InSnSe2 (space group I4mm); r2SCAN+rVV10; indium 5s occupation number per atom: 1.3; barycentre of the filled part of the In 5s band referenced to the Fermi energy: -5.07 eV; indium 5p occupation number per atom: 1.5; tin 5s occupation number per atom: 1.7; barycentre of the filled part of the Sn 5s band referenced to the Fermi energy: -6.94 eV; tin 5p occupation number per atom: 1.9